Simulation summary

Crystal; Space group; Case; Theory; Remark; Highest-frequency Γ mode without LO–TO splitting [cm^-1]
V₂Fe intermetallic; P-3m1, No. 164; under 2.5 GPa; MACE-MPA-0 (machine-learned potential); without LO-TO splitting; 285